SrMg6Ga4 [P-6m2] | r²SCAN | shear modulus G 29.0 GPa | Young's modulus E 72.2 GPa | Poisson's ratio ν 0.24 | crystallographic density Dx 3.56 g/cm³ | inverse volume compressibility 46.8 GPa | A^U 0.62
CoCrIr₆ [#187] | r²SCAN | logarithmic derivative of the magnetic moment with respect to volume 2.08 | inverse volume compressibility 311 GPa
AlC₄Ti₃ [#221] | r²SCAN | plasma energy 4.58 eV | rms band velocity at the Fermi level 4.81 ×10⁵ m/s | product of resistivity and mean free path 12.0 ×10⁻¹⁶ Ω m²
Bi₂CuO₂Y₂Zn [#115] | r2SCAN+rVV10 | computed band gap 0.00 eV
F₄PdRb [#15] | r²SCAN | EFG Vzz (Rb) -2.19 ×10²¹ V/m² | η of the EFG at Rb 0.17 | magnitude of e²qQ/h at the Rb site 7.08 MHz | highest Rb NQR frequency 3.56 MHz
La₈PtRh₂Ru [#10] | r²SCAN | rhodium 4d occupation number per atom 8.3 | centroid of the occupied Rh 4d PDOS (EF = 0) -2.93 eV | platinum 5d occupation number per atom 8.8 | centroid of the occupied Pt 5d PDOS (EF = 0) -4.04 eV
Al₂GaIn₃Mn₆ [#8] | MACE-MPA-0 (machine-learned potential) (remark: doubtful: it relaxed to a cell whose proportions differ from the given one's by over 8%) | bulk modulus 94 GPa
C₂₄H₂₄N₂O₂ [#2] | r2SCAN+rVV10 | me* 2.60 m0
Ga7AlAs7P [R3m] | r²SCAN | hole conductivity effective mass (directional harmonic mean) 0.163 m0
Cu₂Se₄SiZn [#31], N substitutional on Se (NSe), on the 2a site, fractional coordinates 0, 0.68, 0.35 | DD-RSH-CAM (remark: further charges may be stable) | (0/−1) acceptor level above the valence band 0.99 eV | (0/−1) acceptor level below the conduction band 1.39 eV
CdGdPd [#189] | r²SCAN | L* (CIELAB colour) 78 | colour parameter a* 1 | CIELAB yellow-blue coordinate b* 11 | CIELAB chroma C* 11
Cr₂GaN [#194] | r²SCAN | net magnetization 0.00 μB per atom